Calculated properties

Cu3Au-type PtCu$_3$, +3% uniaxial deformation along [110]
functional: DFT (r2SCAN)
lowest q = 0 optical phonon frequency ν$_{opt}$ (minus sign if imaginary): 129.2 cm⁻¹

AlGaN2 (space group R-3m)
functional: DFT (PBEsol)
lowest q = 0 optical phonon frequency ν$_{opt}$ (minus sign if imaginary): 195.6 cm⁻¹